First-principles data

Within r²SCAN, YHfCu₂ (#123) is found to have a resistivity times mean free path along worst axis of 23.8 ×10⁻¹⁶ Ω m².
Within r²SCAN, Nb₅GaGe₂ (#140) is found to have a resistivity times mean free path along worst axis of 33.0 ×10⁻¹⁶ Ω m².